Hg₃BeTe₄ (I-42m, tetragonal) by HSE06 + spin-orbit coupling => undoped conductivity over relaxation time (300 K) 5.9e-06 ×10¹⁸ per Ω m s, undoped conductivity over relaxation time (600 K) 0.0067 ×10¹⁸ per Ω m s, undoped conductivity over relaxation time (900 K) 0.087 ×10¹⁸ per Ω m s
CuPtRhS₄ (Imma, orthorhombic) by r²SCAN + spin-orbit coupling (remark: The undoped crystal's own electrons and holes change the coefficient by 10 μV/K or more up to 10¹⁹ per cm³ at 600 K and up to 10²⁰ at 900 K, and the second set's often at heavier doping and lower temperature too. Those values, of which some even have their sign reversed, hang on the gap, and on giving electrons and holes the same relaxation time. r2SCAN usually makes a gap too narrow. HSE06 gives these bands a gap of 1.32 eV) => undoped conductivity over relaxation time (600 K) 0.039 ×10¹⁸ per Ω m s, undoped conductivity over relaxation time (900 K) 0.57 ×10¹⁸ per Ω m s
AgHg2AlTe4 (I-42m) by HSE06 + spin-orbit coupling => undoped conductivity over relaxation time (600 K) 0.0027 ×10¹⁸ per Ω m s, undoped conductivity over relaxation time (900 K) 0.051 ×10¹⁸ per Ω m s
SrPdPt2O6 (Cmmm) by r²SCAN + spin-orbit coupling (remark: The undoped crystal's own electrons and holes change the coefficient by 10 μV/K or more up to 10¹⁸ per cm³ at 300 K, up to 10²⁰ at 600 K and up to 10²⁰ at 900 K, and the second set's often at heavier doping and lower temperature too. Those values hang on the gap, and on giving electrons and holes the same relaxation time. r2SCAN usually makes a gap too narrow. HSE06 gives these bands a gap of 1.67 eV) => undoped conductivity over relaxation time (a, 300 K) 0.0025 ×10¹⁸ per Ω m s, undoped conductivity over relaxation time (a, 600 K) 0.27 ×10¹⁸ per Ω m s, undoped conductivity over relaxation time (a, 900 K) 1.5 ×10¹⁸ per Ω m s, undoped conductivity over relaxation time (b, 300 K) 0.0010 ×10¹⁸ per Ω m s, undoped conductivity over relaxation time (b, 600 K) 0.15 ×10¹⁸ per Ω m s, undoped conductivity over relaxation time (b, 900 K) 0.95 ×10¹⁸ per Ω m s
AsTeSe (C2/m, monoclinic) by HSE06 + spin-orbit coupling => undoped conductivity over relaxation time (300 K) 0.00018 ×10¹⁸ per Ω m s, undoped conductivity over relaxation time (600 K) 0.042 ×10¹⁸ per Ω m s, undoped conductivity over relaxation time (900 K) 0.44 ×10¹⁸ per Ω m s
BaSr₂As₄ (Fdd2, orthorhombic) by r²SCAN + spin-orbit coupling (remark: The undoped crystal's own electrons and holes change the coefficient by 10 μV/K or more up to 10¹⁸ per cm³ at 600 K and up to 10¹⁹ at 900 K, and the second set's often at heavier doping and lower temperature too. Those values, of which some even have their sign reversed, hang on the gap, and on giving electrons and holes the same relaxation time. r2SCAN usually makes a gap too narrow. HSE06 gives these bands a gap of 1.11 eV) => undoped conductivity over relaxation time (a, 600 K) 0.0086 ×10¹⁸ per Ω m s, undoped conductivity over relaxation time (a, 900 K) 0.19 ×10¹⁸ per Ω m s, undoped conductivity over relaxation time (b, 600 K) 0.0016 ×10¹⁸ per Ω m s, undoped conductivity over relaxation time (b, 900 K) 0.036 ×10¹⁸ per Ω m s, undoped conductivity over relaxation time (c, 600 K) 0.0025 ×10¹⁸ per Ω m s, undoped conductivity over relaxation time (c, 900 K) 0.060 ×10¹⁸ per Ω m s
SrCaAs2 (P-62m) by HSE06 + spin-orbit coupling => undoped conductivity over relaxation time (a, 300 K) 1.8e-05 ×10¹⁸ per Ω m s, undoped conductivity over relaxation time (a, 600 K) 0.012 ×10¹⁸ per Ω m s, undoped conductivity over relaxation time (a, 900 K) 0.13 ×10¹⁸ per Ω m s, undoped conductivity over relaxation time (c, 300 K) 0.00013 ×10¹⁸ per Ω m s, undoped conductivity over relaxation time (c, 600 K) 0.10 ×10¹⁸ per Ω m s, undoped conductivity over relaxation time (c, 900 K) 1.2 ×10¹⁸ per Ω m s
CaPt₃O₆ (Cmmm, orthorhombic) by r²SCAN + spin-orbit coupling (remark: The undoped crystal's own electrons and holes change the coefficient by 10 μV/K or more up to 10¹⁸ per cm³ at 300 K, up to 10²⁰ at 600 K and up to 10²⁰ at 900 K, and the second set's often at heavier doping and lower temperature too. Those values hang on the gap, and on giving electrons and holes the same relaxation time. r2SCAN usually makes a gap too narrow. HSE06 gives these bands a gap of 1.02 eV) => undoped conductivity over relaxation time (c, 300 K) 0.14 ×10¹⁸ per Ω m s, undoped conductivity over relaxation time (c, 600 K) 4.1 ×10¹⁸ per Ω m s, undoped conductivity over relaxation time (c, 900 K) 15 ×10¹⁸ per Ω m s
TlCuHfSe₃ (Cmcm, orthorhombic) by HSE06 + spin-orbit coupling => undoped conductivity over relaxation time (a, 600 K) 0.00025 ×10¹⁸ per Ω m s, undoped conductivity over relaxation time (a, 900 K) 0.022 ×10¹⁸ per Ω m s, undoped conductivity over relaxation time (b, 600 K) 7.5e-06 ×10¹⁸ per Ω m s, undoped conductivity over relaxation time (b, 900 K) 0.00080 ×10¹⁸ per Ω m s, undoped conductivity over relaxation time (c, 600 K) 5.9e-05 ×10¹⁸ per Ω m s, undoped conductivity over relaxation time (c, 900 K) 0.0051 ×10¹⁸ per Ω m s
MgHg₄Se₅ (I-4m2, tetragonal) by HSE06 + spin-orbit coupling => undoped conductivity over relaxation time (a, 300 K) 0.0027 ×10¹⁸ per Ω m s, undoped conductivity over relaxation time (a, 600 K) 0.16 ×10¹⁸ per Ω m s, undoped conductivity over relaxation time (a, 900 K) 0.72 ×10¹⁸ per Ω m s, undoped conductivity over relaxation time (c, 300 K) 0.0020 ×10¹⁸ per Ω m s, undoped conductivity over relaxation time (c, 600 K) 0.12 ×10¹⁸ per Ω m s, undoped conductivity over relaxation time (c, 900 K) 0.54 ×10¹⁸ per Ω m s
Sr₃GaN₃ (P6₃/m, hexagonal) by HSE06 + spin-orbit coupling => undoped conductivity over relaxation time (900 K) 0.0019 ×10¹⁸ per Ω m s
D022 niobium trialuminide (I4/mmm, tetragonal) by HSE06 + spin-orbit coupling => undoped conductivity over relaxation time (300 K) 51 ×10¹⁸ per Ω m s, undoped conductivity over relaxation time (600 K) 54 ×10¹⁸ per Ω m s, undoped conductivity over relaxation time (900 K) 57 ×10¹⁸ per Ω m s
zirconium tritelluride (P2₁/m, monoclinic) by r²SCAN + spin-orbit coupling (remark: The undoped crystal's own electrons and holes change the coefficient by 10 μV/K or more up to 10²¹ per cm³ at 300 K, up to 10²¹ at 600 K and up to 10²¹ at 900 K, and the second set's often at heavier doping and lower temperature too. Those values, of which some even have their sign reversed, hang on the overlap, and on giving electrons and holes the same relaxation time. r2SCAN can close a real gap. HSE06 gives these bands no gap) => undoped conductivity over relaxation time (300 K) 220 ×10¹⁸ per Ω m s, undoped conductivity over relaxation time (600 K) 220 ×10¹⁸ per Ω m s, undoped conductivity over relaxation time (900 K) 220 ×10¹⁸ per Ω m s
Ba₄BiSbO (I4mm, tetragonal) by HSE06 + spin-orbit coupling => undoped conductivity over relaxation time (600 K) 0.0032 ×10¹⁸ per Ω m s, undoped conductivity over relaxation time (900 K) 0.053 ×10¹⁸ per Ω m s
YPSe₂S₂ (P-1, triclinic) by r²SCAN + spin-orbit coupling => undoped conductivity over relaxation time (best conducting, 900 K) 0.00044 ×10¹⁸ per Ω m s, undoped conductivity over relaxation time (second, 900 K) 0.00021 ×10¹⁸ per Ω m s, undoped conductivity over relaxation time (third, 900 K) 8.6e-05 ×10¹⁸ per Ω m s
TaNiB2 (Pnma) by r²SCAN + spin-orbit coupling (remark: The undoped crystal's own electrons and holes change the coefficient by 10 μV/K or more up to 10²¹ per cm³ at 300 K, up to 10²¹ at 600 K and up to 10²¹ at 900 K, and the second set's often at heavier doping and lower temperature too. Those values hang on the overlap, and on giving electrons and holes the same relaxation time. r2SCAN can close a real gap. HSE06 gives these bands no gap) => undoped conductivity over relaxation time (a, 300 K) 290 ×10¹⁸ per Ω m s, undoped conductivity over relaxation time (a, 600 K) 290 ×10¹⁸ per Ω m s, undoped conductivity over relaxation time (a, 900 K) 300 ×10¹⁸ per Ω m s, undoped conductivity over relaxation time (b, 300 K) 170 ×10¹⁸ per Ω m s, undoped conductivity over relaxation time (b, 600 K) 170 ×10¹⁸ per Ω m s, undoped conductivity over relaxation time (b, 900 K) 180 ×10¹⁸ per Ω m s
RbCd4As3 (R-3m) by r²SCAN + spin-orbit coupling (remark: The undoped crystal's own electrons and holes change the coefficient by 10 μV/K or more up to 10¹⁹ per cm³ at 300 K, up to 10²⁰ at 600 K and up to 10²⁰ at 900 K, and the second set's often at heavier doping and lower temperature too. Those values, of which some even have their sign reversed, hang on the gap, and on giving electrons and holes the same relaxation time. r2SCAN usually makes a gap too narrow) => undoped conductivity over relaxation time (300 K) 1.4 ×10¹⁸ per Ω m s, undoped conductivity over relaxation time (600 K) 4.0 ×10¹⁸ per Ω m s, undoped conductivity over relaxation time (900 K) 6.7 ×10¹⁸ per Ω m s
GeAs₄Se₇ (P-3m1, trigonal) by HSE06 + spin-orbit coupling => undoped conductivity over relaxation time (a, 600 K) 0.018 ×10¹⁸ per Ω m s, undoped conductivity over relaxation time (a, 900 K) 0.23 ×10¹⁸ per Ω m s
GeSi₃ (P-4m2, tetragonal) by r²SCAN + spin-orbit coupling (remark: The undoped crystal's own electrons and holes change the coefficient by 10 μV/K or more up to 10¹⁸ per cm³ at 600 K and up to 10¹⁹ at 900 K, and the second set's often at heavier doping and lower temperature too. Those values hang on the gap, and on giving electrons and holes the same relaxation time. r2SCAN usually makes a gap too narrow. HSE06 gives these bands a gap of 0.89 eV) => undoped conductivity over relaxation time (a, 300 K) 4.1e-05 ×10¹⁸ per Ω m s, undoped conductivity over relaxation time (a, 600 K) 0.024 ×10¹⁸ per Ω m s, undoped conductivity over relaxation time (a, 900 K) 0.30 ×10¹⁸ per Ω m s, undoped conductivity over relaxation time (c, 300 K) 6.1e-05 ×10¹⁸ per Ω m s, undoped conductivity over relaxation time (c, 600 K) 0.033 ×10¹⁸ per Ω m s, undoped conductivity over relaxation time (c, 900 K) 0.38 ×10¹⁸ per Ω m s
Mg₃HfTi₂N₆ (C2/m, monoclinic) by r²SCAN + spin-orbit coupling (remark: The undoped crystal's own electrons and holes change the coefficient by 10 μV/K or more up to 10¹⁹ per cm³ at 900 K, and the second set's often at heavier doping and lower temperature too. Those values hang on the gap, and on giving electrons and holes the same relaxation time. r2SCAN usually makes a gap too narrow. HSE06 gives these bands a gap of 1.49 eV) => undoped conductivity over relaxation time (best conducting, 600 K) 0.0026 ×10¹⁸ per Ω m s, undoped conductivity over relaxation time (best conducting, 900 K) 0.078 ×10¹⁸ per Ω m s, undoped conductivity over relaxation time (second, 600 K) 0.0025 ×10¹⁸ per Ω m s, undoped conductivity over relaxation time (second, 900 K) 0.077 ×10¹⁸ per Ω m s, undoped conductivity over relaxation time (third, 600 K) 0.0014 ×10¹⁸ per Ω m s, undoped conductivity over relaxation time (third, 900 K) 0.049 ×10¹⁸ per Ω m s
BaZnZr₂N₄ (Cmcm, orthorhombic) by r²SCAN + spin-orbit coupling (remark: The undoped crystal's own electrons and holes change the coefficient by 10 μV/K or more up to 10¹⁹ per cm³ at 900 K, and the second set's often at heavier doping and lower temperature too. Those values hang on the gap, and on giving electrons and holes the same relaxation time. r2SCAN usually makes a gap too narrow. HSE06 gives these bands a gap of 1.49 eV) => undoped conductivity over relaxation time (a, 600 K) 0.0022 ×10¹⁸ per Ω m s, undoped conductivity over relaxation time (a, 900 K) 0.076 ×10¹⁸ per Ω m s, undoped conductivity over relaxation time (b, 600 K) 0.00086 ×10¹⁸ per Ω m s, undoped conductivity over relaxation time (b, 900 K) 0.027 ×10¹⁸ per Ω m s, undoped conductivity over relaxation time (c, 600 K) 0.00078 ×10¹⁸ per Ω m s, undoped conductivity over relaxation time (c, 900 K) 0.023 ×10¹⁸ per Ω m s
Li₃Zn₂Sn₄ (P6₃/mmc, hexagonal) by HSE06 + spin-orbit coupling => undoped conductivity over relaxation time (300 K) 190 ×10¹⁸ per Ω m s, undoped conductivity over relaxation time (600 K) 190 ×10¹⁸ per Ω m s, undoped conductivity over relaxation time (900 K) 190 ×10¹⁸ per Ω m s
Cu₂ZnGeTe₃S (Cm, monoclinic) by r²SCAN + spin-orbit coupling (remark: The undoped crystal's own electrons and holes change the coefficient by 10 μV/K or more up to 10¹⁹ per cm³ at 300 K, up to 10²⁰ at 600 K and up to 10²⁰ at 900 K, and the second set's often at heavier doping and lower temperature too. Those values, of which some even have their sign reversed, hang on the overlap, and on giving electrons and holes the same relaxation time. r2SCAN can close a real gap. HSE06 gives these bands a gap of 0.41 eV) => undoped conductivity over relaxation time (best conducting, 300 K) 2.9 ×10¹⁸ per Ω m s, undoped conductivity over relaxation time (best conducting, 600 K) 5.1 ×10¹⁸ per Ω m s, undoped conductivity over relaxation time (best conducting, 900 K) 8.7 ×10¹⁸ per Ω m s, undoped conductivity over relaxation time (second, 300 K) 1.5 ×10¹⁸ per Ω m s, undoped conductivity over relaxation time (second, 600 K) 3.0 ×10¹⁸ per Ω m s, undoped conductivity over relaxation time (second, 900 K) 5.2 ×10¹⁸ per Ω m s
Sr₃In₂P₄ (Pnnm, orthorhombic) by HSE06 + spin-orbit coupling => undoped conductivity over relaxation time (a, 900 K) 0.00083 ×10¹⁸ per Ω m s, undoped conductivity over relaxation time (b, 900 K) 0.00057 ×10¹⁸ per Ω m s, undoped conductivity over relaxation time (c, 900 K) 0.0022 ×10¹⁸ per Ω m s
CuIn₃Sb₂Te₂ (P-4m2, tetragonal) by r²SCAN + spin-orbit coupling (remark: The undoped crystal's own electrons and holes change the coefficient by 10 μV/K or more up to 10¹⁹ per cm³ at 300 K, up to 10¹⁹ at 600 K and up to 10²⁰ at 900 K, and the second set's often at heavier doping and lower temperature too. Those values, of which some even have their sign reversed, hang on the gap, and on giving electrons and holes the same relaxation time. r2SCAN usually makes a gap too narrow) => undoped conductivity over relaxation time (a, 300 K) 0.35 ×10¹⁸ per Ω m s, undoped conductivity over relaxation time (a, 600 K) 0.99 ×10¹⁸ per Ω m s, undoped conductivity over relaxation time (a, 900 K) 2.2 ×10¹⁸ per Ω m s, undoped conductivity over relaxation time (c, 600 K) 0.98 ×10¹⁸ per Ω m s, undoped conductivity over relaxation time (c, 900 K) 2.1 ×10¹⁸ per Ω m s
Ag₂HgSiTeS₃ (Cm, monoclinic) by r²SCAN + spin-orbit coupling (remark: The undoped crystal's own electrons and holes change the coefficient by 10 μV/K or more up to 10¹⁸ per cm³ at 600 K and up to 10¹⁹ at 900 K, and the second set's often at heavier doping and lower temperature too. Those values, of which some even have their sign reversed, hang on the gap, and on giving electrons and holes the same relaxation time. r2SCAN usually makes a gap too narrow. HSE06 gives these bands a gap of 1.09 eV) => undoped conductivity over relaxation time (third, 300 K) 3.1e-05 ×10¹⁸ per Ω m s, undoped conductivity over relaxation time (third, 600 K) 0.018 ×10¹⁸ per Ω m s, undoped conductivity over relaxation time (third, 900 K) 0.18 ×10¹⁸ per Ω m s
barium boride (Pm-3m, cubic) by r²SCAN + spin-orbit coupling (remark: The undoped crystal's own electrons and holes change the coefficient by 10 μV/K or more up to 10¹⁹ per cm³ at 300 K, up to 10²⁰ at 600 K and up to 10²⁰ at 900 K, and the second set's often at heavier doping and lower temperature too. Those values, of which some even have their sign reversed, hang on the gap, and on giving electrons and holes the same relaxation time. r2SCAN usually makes a gap too narrow. HSE06 gives these bands a gap of 0.40 eV) => undoped conductivity over relaxation time (300 K) 1.7 ×10¹⁸ per Ω m s, undoped conductivity over relaxation time (600 K) 5.8 ×10¹⁸ per Ω m s, undoped conductivity over relaxation time (900 K) 11 ×10¹⁸ per Ω m s
Sr₃Ga₂P₄ (C2/c, monoclinic) by r²SCAN + spin-orbit coupling => undoped conductivity over relaxation time (900 K) 0.0010 ×10¹⁸ per Ω m s
Ag₃SbS₄ (Pmn2₁, orthorhombic) by HSE06 + spin-orbit coupling => undoped conductivity over relaxation time (900 K) 0.0034 ×10¹⁸ per Ω m s
Si2BP (I-42d) by HSE06 + spin-orbit coupling => undoped conductivity over relaxation time (a, 600 K) 0.0011 ×10¹⁸ per Ω m s, undoped conductivity over relaxation time (a, 900 K) 0.045 ×10¹⁸ per Ω m s, undoped conductivity over relaxation time (c, 600 K) 0.00050 ×10¹⁸ per Ω m s, undoped conductivity over relaxation time (c, 900 K) 0.022 ×10¹⁸ per Ω m s
magnesium germanium diphosphide (P-4m2, tetragonal) by r²SCAN + spin-orbit coupling (remark: The undoped crystal's own electrons and holes change the coefficient by 10 μV/K or more up to 10¹⁸ per cm³ at 600 K and up to 10¹⁹ at 900 K, and the second set's often at heavier doping and lower temperature too. Those values, of which some even have their sign reversed, hang on the gap, and on giving electrons and holes the same relaxation time. r2SCAN usually makes a gap too narrow. HSE06 gives these bands a gap of 1.01 eV) => undoped conductivity over relaxation time (a, 300 K) 0.00011 ×10¹⁸ per Ω m s, undoped conductivity over relaxation time (a, 600 K) 0.082 ×10¹⁸ per Ω m s, undoped conductivity over relaxation time (a, 900 K) 0.90 ×10¹⁸ per Ω m s, undoped conductivity over relaxation time (c, 300 K) 7.3e-05 ×10¹⁸ per Ω m s, undoped conductivity over relaxation time (c, 600 K) 0.050 ×10¹⁸ per Ω m s, undoped conductivity over relaxation time (c, 900 K) 0.53 ×10¹⁸ per Ω m s
SnGe₃S₄ (Pm, monoclinic) by r²SCAN + spin-orbit coupling (remark: The undoped crystal's own electrons and holes change the coefficient by 10 μV/K or more up to 10¹⁸ per cm³ at 900 K, and the second set's often at heavier doping and lower temperature too. Those values hang on the gap, and on giving electrons and holes the same relaxation time. r2SCAN usually makes a gap too narrow. HSE06 gives these bands a gap of 1.45 eV) => undoped conductivity over relaxation time (best conducting, 600 K) 9.2e-05 ×10¹⁸ per Ω m s, undoped conductivity over relaxation time (best conducting, 900 K) 0.0093 ×10¹⁸ per Ω m s, undoped conductivity over relaxation time (second, 600 K) 6.6e-05 ×10¹⁸ per Ω m s, undoped conductivity over relaxation time (second, 900 K) 0.0067 ×10¹⁸ per Ω m s, undoped conductivity over relaxation time (third, 600 K) 5.9e-05 ×10¹⁸ per Ω m s, undoped conductivity over relaxation time (third, 900 K) 0.0058 ×10¹⁸ per Ω m s